Computed values

* CuS2F (C222_1, #20): HSE06 + spin-orbit coupling Sc (undoped, 300 K) -15 uV/K, Sc (undoped, 600 K) -30 uV/K, Sc (undoped, 900 K) -44 uV/K
* TaNiB2 (Pnma): r2SCAN + spin-orbit coupling (remark: The undoped crystal's own electrons and holes change the coefficient by 10 μV/K or more up to 10²¹ per cm³ at 300 K, up to 10²¹ at 600 K and up to 10²¹ at 900 K, and the second set's often at heavier doping and lower temperature too. Those values hang on the overlap, and on giving electrons and holes the same relaxation time. r2SCAN can close a real gap. HSE06 gives these bands no gap) S_undoped(300 K) 1 uV/K, S_undoped(600 K) 2 uV/K, S_undoped(900 K) 1 uV/K
* ordered Hg0.5Cd0.5Te (Cm, #8): r2SCAN + spin-orbit coupling (remark: The undoped crystal's own electrons and holes change the coefficient by 10 μV/K or more up to 10¹⁸ per cm³ at 300 K, up to 10¹⁹ at 600 K and up to 10¹⁹ at 900 K, and the second set's often at heavier doping and lower temperature too. Those values, of which some even have their sign reversed, hang on the gap, and on giving electrons and holes the same relaxation time. r2SCAN usually makes a gap too narrow. HSE06 gives these bands a gap of 0.46 eV) intrinsic Seebeck coefficient along the least conductive principal axis at 300 K -144 uV/K, intrinsic Seebeck coefficient along the least conductive principal axis at 600 K -97 uV/K, intrinsic Seebeck coefficient along the least conductive principal axis at 900 K -80 uV/K
* Li2MgSi (P-43m, #215): r2SCAN + spin-orbit coupling (remark: The undoped crystal's own electrons and holes change the coefficient by 10 μV/K or more up to 10¹⁹ per cm³ at 600 K and up to 10²⁰ at 900 K, and the second set's often at heavier doping and lower temperature too. Those values hang on the gap, and on giving electrons and holes the same relaxation time. r2SCAN usually makes a gap too narrow. HSE06 gives these bands a gap of 0.49 eV) S_undoped(300 K) 243 uV/K, S_undoped(600 K) 125 uV/K, S_undoped(900 K) 87 uV/K
* Ag2S3 (Fdd2, #43): r2SCAN + spin-orbit coupling (remark: The undoped crystal's own electrons and holes change the coefficient by 10 μV/K or more up to 10¹⁸ per cm³ at 900 K, and the second set's often at heavier doping and lower temperature too. Those values hang on the gap, and on giving electrons and holes the same relaxation time. r2SCAN usually makes a gap too narrow. HSE06 gives these bands a gap of 1.71 eV) undoped a-axis Seebeck coefficient at 600 K 209 uV/K, undoped a-axis Seebeck coefficient at 900 K 227 uV/K, Sc (undoped, 600 K) 241 uV/K, Sc (undoped, 900 K) 110 uV/K
* Cs2PdI2Br4 (I4/mmm, #139): HSE06 + spin-orbit coupling undoped a-axis Seebeck coefficient at 600 K 227 uV/K, undoped a-axis Seebeck coefficient at 900 K 191 uV/K, Sc (undoped, 600 K) -852 uV/K, Sc (undoped, 900 K) -614 uV/K
* RuMo2Se4 (P-1, #2): r2SCAN + spin-orbit coupling (remark: The undoped crystal's own electrons and holes change the coefficient by 10 μV/K or more up to 10¹⁸ per cm³ at 600 K and up to 10¹⁹ at 900 K, and the second set's often at heavier doping and lower temperature too. Those values, of which some even have their sign reversed, hang on the gap, and on giving electrons and holes the same relaxation time. r2SCAN usually makes a gap too narrow. HSE06 gives these bands a gap of 0.85 eV) intrinsic Seebeck coefficient along the least conductive principal axis at 300 K 207 uV/K, intrinsic Seebeck coefficient along the least conductive principal axis at 600 K 76 uV/K, intrinsic Seebeck coefficient along the least conductive principal axis at 900 K 57 uV/K
* Sr2ZnSbN (P2_1/m, #11): HSE06 + spin-orbit coupling S_undoped(600 K) 472 uV/K, S_undoped(900 K) 346 uV/K
* Tc2P3 (C2/m): r2SCAN + spin-orbit coupling (remark: The undoped crystal's own electrons and holes change the coefficient by 10 μV/K or more up to 10²¹ per cm³ at 300 K, up to 10²¹ at 600 K and up to 10²¹ at 900 K, and the second set's often at heavier doping and lower temperature too. Those values hang on the overlap, and on giving electrons and holes the same relaxation time. r2SCAN can close a real gap. HSE06 gives these bands no gap) S_undoped(300 K) 7 uV/K, S_undoped(600 K) 8 uV/K, S_undoped(900 K) 6 uV/K
* BaLaCuSe2S (Cmcm, #63): r2SCAN + spin-orbit coupling S_undoped(900 K) -492 uV/K
* thorium diarsenide (Pnma, #62): HSE06 + spin-orbit coupling S_undoped(300 K) 23 uV/K, S_undoped(600 K) 35 uV/K, S_undoped(900 K) 34 uV/K
* WGe2 (I4/mmm): r2SCAN + spin-orbit coupling (remark: The undoped crystal's own electrons and holes change the coefficient by 10 μV/K or more up to 10²¹ per cm³ at 300 K, up to 10²¹ at 600 K and up to 10²¹ at 900 K, and the second set's often at heavier doping and lower temperature too. Those values, of which some even have their sign reversed, hang on the overlap, and on giving electrons and holes the same relaxation time. HSE06 gives these bands no gap) undoped a-axis Seebeck coefficient at 300 K 14 uV/K, undoped a-axis Seebeck coefficient at 600 K 21 uV/K, undoped a-axis Seebeck coefficient at 900 K 26 uV/K, Sc (undoped, 300 K) -29 uV/K, Sc (undoped, 600 K) -52 uV/K, Sc (undoped, 900 K) -68 uV/K
* Ba2BiAlO6 (Fm-3m, #225): r2SCAN + spin-orbit coupling (remark: The undoped crystal's own electrons and holes change the coefficient by 10 μV/K or more up to 10¹⁸ per cm³ at 300 K, up to 10²⁰ at 600 K and up to 10²⁰ at 900 K, and the second set's often at heavier doping and lower temperature too. Those values, of which some even have their sign reversed, hang on the gap, and on giving electrons and holes the same relaxation time. r2SCAN usually makes a gap too narrow. HSE06 gives these bands a gap of 1.24 eV) S_undoped(300 K) -373 uV/K, S_undoped(600 K) -174 uV/K, S_undoped(900 K) -124 uV/K
* zinc-blende indium(III) nitride: HSE06 + spin-orbit coupling S_undoped(300 K) -641 uV/K, S_undoped(600 K) -286 uV/K, S_undoped(900 K) -178 uV/K
* ordered Mg0.125Cd0.875O (P3m1, #156): r2SCAN + spin-orbit coupling (remark: The undoped crystal's own electrons and holes change the coefficient by 10 μV/K or more up to 10¹⁹ per cm³ at 600 K and up to 10²⁰ at 900 K, and the second set's often at heavier doping and lower temperature too. Those values, of which some even have their sign reversed, hang on the gap, and on giving electrons and holes the same relaxation time. r2SCAN usually makes a gap too narrow. HSE06 gives these bands a gap of 1.45 eV) S_undoped(300 K) -715 uV/K, S_undoped(600 K) -349 uV/K, S_undoped(900 K) -236 uV/K
* Ta3N5 (Cmcm): r2SCAN + spin-orbit coupling S_undoped(900 K) -172 uV/K
* La2Bi4O9 (C2, #5): r2SCAN + spin-orbit coupling S (undoped, highest-σ direction, 900 K) -69 uV/K, Seebeck coefficient S of the undoped material at 900 K along the axis of second-highest conductivity -939 uV/K, intrinsic Seebeck coefficient along the least conductive principal axis at 900 K -1110 uV/K
* Cu2CdGeTe2Se2 (C2, #5): r2SCAN + spin-orbit coupling (remark: The undoped crystal's own electrons and holes change the coefficient by 10 μV/K or more up to 10¹⁸ per cm³ at 300 K, up to 10¹⁹ at 600 K and up to 10²⁰ at 900 K, and the second set's often at heavier doping and lower temperature too. Those values, of which some even have their sign reversed, hang on the gap, and on giving electrons and holes the same relaxation time. r2SCAN usually makes a gap too narrow. HSE06 gives these bands a gap of 0.69 eV) S (undoped, highest-σ direction, 300 K) -162 uV/K, S (undoped, highest-σ direction, 600 K) -111 uV/K, S (undoped, highest-σ direction, 900 K) -138 uV/K, Seebeck coefficient S of the undoped material at 300 K along the axis of second-highest conductivity -191 uV/K, Seebeck coefficient S of the undoped material at 600 K along the axis of second-highest conductivity -132 uV/K, Seebeck coefficient S of the undoped material at 900 K along the axis of second-highest conductivity -97 uV/K
* tristrontium diarsenide (Pnma, #62): r2SCAN + spin-orbit coupling (remark: The undoped crystal's own electrons and holes change the coefficient by 10 μV/K or more up to 10¹⁸ per cm³ at 900 K, and the second set's often at heavier doping and lower temperature too. Those values hang on the gap, and on giving electrons and holes the same relaxation time. r2SCAN usually makes a gap too narrow) S_undoped(600 K) -369 uV/K, S_undoped(900 K) -214 uV/K
* ordered In0.75Al0.25N (Cm, #8): r2SCAN + spin-orbit coupling (remark: The undoped crystal's own electrons and holes change the coefficient by 10 μV/K or more up to 10¹⁹ per cm³ at 900 K, and the second set's often at heavier doping and lower temperature too. Those values, of which some even have their sign reversed, hang on the gap, and on giving electrons and holes the same relaxation time. r2SCAN usually makes a gap too narrow. HSE06 gives these bands a gap of 1.42 eV) S_undoped(600 K) -511 uV/K, S_undoped(900 K) -340 uV/K
* Pt2CuAl (P4/mmm): r2SCAN + spin-orbit coupling (remark: The undoped crystal's own electrons and holes change the coefficient by 10 μV/K or more up to 10²¹ per cm³ at 300 K, up to 10²¹ at 600 K and up to 10²¹ at 900 K, and the second set's often at heavier doping and lower temperature too. Those values hang on the overlap, and on giving electrons and holes the same relaxation time) S_undoped(300 K) 6 uV/K, S_undoped(600 K) 10 uV/K, S_undoped(900 K) 13 uV/K
* Zr2Pd2InSb (I-42d, #122): r2SCAN + spin-orbit coupling (remark: The undoped crystal's own electrons and holes change the coefficient by 10 μV/K or more up to 10¹⁹ per cm³ at 600 K and up to 10²⁰ at 900 K, and the second set's often at heavier doping and lower temperature too. Those values, of which some even have their sign reversed, hang on the gap, and on giving electrons and holes the same relaxation time. HSE06 gives these bands a gap of 0.63 eV) S_undoped(300 K) -312 uV/K, S_undoped(600 K) -191 uV/K, S_undoped(900 K) -158 uV/K
* orthorhombic TiNiSi (Pnma): r2SCAN + spin-orbit coupling (remark: The undoped crystal's own electrons and holes change the coefficient by 10 μV/K or more up to 10²¹ per cm³ at 300 K, up to 10²¹ at 600 K and up to 10²¹ at 900 K, and the second set's often at heavier doping and lower temperature too. Those values, of which some even have their sign reversed, hang on the overlap, and on giving electrons and holes the same relaxation time. HSE06 gives these bands no gap) Sc (undoped, 300 K) -55 uV/K, Sc (undoped, 600 K) -58 uV/K, Sc (undoped, 900 K) -64 uV/K
* AgCuZnGeTe4 (I-4, #82): r2SCAN + spin-orbit coupling (remark: The undoped crystal's own electrons and holes change the coefficient by 10 μV/K or more up to 10²⁰ per cm³ at 300 K, up to 10²⁰ at 600 K and up to 10²⁰ at 900 K, and the second set's often at heavier doping and lower temperature too. Those values, of which some even have their sign reversed, hang on the overlap, and on giving electrons and holes the same relaxation time. r2SCAN can close a real gap. HSE06 gives these bands a gap of 0.19 eV) S_undoped(300 K) -7 uV/K, S_undoped(600 K) -12 uV/K, S_undoped(900 K) -8 uV/K